Calculated properties

Experimentally, BiOI (P4/nmm) has a density of 7.92 g/cm³.
Q: What does r²SCAN+rVV10 give for tetragonal bismuthyl iodide?
A: The shear modulus G is 22.4 GPa, the Young modulus is 55.9 GPa, the Poisson ratio (ν) is 0.25, the volumetric mass density is 7.94 g/cc, the B is 28.2 GPa and the A^U is 2.5.

Q: What does HSE06 give for a random alloy of Cu2ZnSiSeS3 (Pmn21, orthorhombic)?
A: The calculated Eg (with SOC) is 2.39 eV and the calculated bandgap bowing coefficient b is 0.12 eV.